First-principles data

Within PBEsol, Ca3MgTe4 in P-43m is found to have a unit-cell volume (Z = 1) of 324.4 Å³.

Pb2MgWO6 in R3 was studied in HSE06, where its unit-cell volume (hexagonal axes) equals 385.5 Å³ and its number of atoms in the cell equals 30.

Within r2SCAN+rVV10, SbNOF6 in Pa-3 is found to have a unit-cell volume (Z = 8) of 964.1 Å³.

Ca5Co17Ge6Si2 in Amm2 was studied in PBE, where its unit-cell volume (60 atoms) equals 907.2 Å³.